Simulation summary

cubic LiAuTe in No. 216
functional: optB88-vdW
N(E) within ~0.2 eV of EF: 0.032 states/eV per atom
arithmetic mean of the Voigt and Reuss shear moduli: 16.17 GPa
E_VRH: 43.76 GPa
C11: 61.18 GPa
C12: 43.87 GPa
C44: 24.55 GPa

tetragonal Li5Cu in No. 123, at the lattice parameters of Ag5Cu
functional: GGA-PBEsol
N(E) within ~0.2 eV of EF: 0.420 states/eV per atom

tetragonal Ag6CdIn in No. 123
functional: OFR2
N(E) within ~0.2 eV of EF: 0.292 states/eV per atom

Hf2CS MAX phase
functional: LDA
N(E) within ~0.2 eV of EF: 0.178 states/eV per atom

hexagonal CeNiHg in No. 189
functional: HSE
N(E) within ~0.2 eV of EF: 0.751 states/eV per atom

monoclinic CaCuO2 in No. 11, under 6 GPa
functional: LDA
N(E) within ~0.2 eV of EF: 0.257 states/eV per atom

tetragonal Pd2Pt2Al in No. 139
functional: SCAN+rVV10
N(E) within ~0.2 eV of EF: 0.865 states/eV per atom

orthorhombic MnFe3Co3 in No. 42
functional: GGA-PBEsol
N(E) within ~0.2 eV of EF: 1.190 states/eV per atom
electron spin polarization in an energy window around EF: -19.39 %
arithmetic mean of the Voigt and Reuss shear moduli: 93.68 GPa
E_VRH: 245.4 GPa
maximum site-projected spin moment: 2.584 μB
Poisson's ratio νH in the Hill approximation: 0.310